compound, space group, case, functional, remark, result
Ti2Sn3O10 (titanium tin oxide), No. 35, Rh atom occupying a Sn lattice site, "r2SCAN, against HSE06's band edges", -, donor energy level below the bottom of the conduction band 2.39 eV; acceptor ionization energy 1.79 eV; deepest defect level measured from the nearest band edge 1.79 eV
Hf2ON2, P1, interstitial P, "r2SCAN, against HSE06's band edges", -, donor energy level below the bottom of the conduction band 0.80 eV; acceptor ionization energy 2.28 eV; deepest defect level measured from the nearest band edge 1.51 eV
Al5C3N, No. 194, Sb at an interstitial site, "r2SCAN, against HSE06's band edges", -, donor energy level below the bottom of the conduction band 0.64 eV; deepest defect level measured from the nearest band edge 1.10 eV
TaS2Cl2, No. 70, H at an interstitial site, "r2SCAN, against HSE06's band edges", -, donor energy level below the bottom of the conduction band 2.25 eV; deepest defect level measured from the nearest band edge 0.90 eV; acceptor ionization energy 0.90 eV; formation energy of interstitial H⁺ with the Fermi level at the valence band maximum 1.62 eV
Nb12WO33, C2, Nb on W's site, "r2SCAN, against HSE06's band edges", -, donor energy level below the bottom of the conduction band 2.07 eV; acceptor ionization energy 1.37 eV; deepest defect level measured from the nearest band edge 1.37 eV
fergusonite LuNbO4, C2/c, interstitial Cu, "r2SCAN, against HSE06's band edges", -, donor energy level below the bottom of the conduction band 0.89 eV; deepest defect level measured from the nearest band edge 2.28 eV
Be2SiO4, R-3, interstitial Cl, "r2SCAN, against HSE06's band edges", -, donor energy level below the bottom of the conduction band 5.84 eV
Sr2Sc2O5 (strontium scandium oxide), No. 12, Cu atom occupying a Sc lattice site, "r2SCAN, against HSE06's band edges", -, donor energy level below the bottom of the conduction band 4.59 eV; acceptor ionization energy 1.67 eV; deepest defect level measured from the nearest band edge 1.78 eV
arsenolite (As4O6), No. 227, Ge atom occupying an As lattice site, "r2SCAN+rVV10, against HSE06's band edges", relaxed again to a volume 8% smaller than its try's, donor energy level below the bottom of the conduction band 4.71 eV; dopant acceptor ionization energy E_A − E_V 2.48 eV; deepest defect level measured from the nearest band edge 2.48 eV
Sn3WO6 (tin tungsten oxide), No. 15, F at an interstitial site, "r2SCAN+rVV10, against HSE06's band edges", -, donor energy level below the bottom of the conduction band 1.37 eV; acceptor ionization energy 1.28 eV; deepest defect level measured from the nearest band edge 1.28 eV
Bi2MoO6 (bismuth molybdenum oxide), No. 41, Pb atom occupying a Bi lattice site, "r2SCAN, against HSE06's band edges", -, donor energy level below the bottom of the conduction band 2.12 eV; deepest defect level measured from the nearest band edge 1.09 eV; acceptor ionization energy 1.09 eV; classical carrier capture barrier ΔE_b 0.53 eV; acceptor-related emission peak energy 1.38 eV
MgTa2N4 (magnesium tantalum nitride), No. 63, C at an interstitial site, a hydrogen-like model (on r2SCAN's band mass), a hydrogen-like estimate, donor energy level below the bottom of the conduction band 0.00 eV; deepest defect level measured from the nearest band edge 0.02 eV
TeSeO4, No. 46, Bi atom occupying a Se lattice site, "r2SCAN, against HSE06's band edges", -, donor energy level below the bottom of the conduction band 3.05 eV; deepest defect level measured from the nearest band edge 1.15 eV
Mg26SiTe27, No. 160, Na atom occupying a Mg lattice site, "r2SCAN, against HSE06's band edges", -, donor energy level below the bottom of the conduction band 1.20 eV; acceptor ionization energy 1.54 eV; deepest defect level measured from the nearest band edge 1.20 eV